Q: What does DFT (r2SCAN) give for Nb14RhPt [Cmmm]?
A: The Drude plasma frequency is 5.24 eV, the root-mean-square Fermi velocity is 4.73 ×10⁵ m/s, the λ × ρ0 is 9.20 ×10⁻¹⁶ Ω m², the smallest intraband plasma frequency is 4.57 eV, the highest plasma frequency ωp in any direction is 5.93 eV and the resistivity × MFP along the best axis is 7.40 ×10⁻¹⁶ Ω m².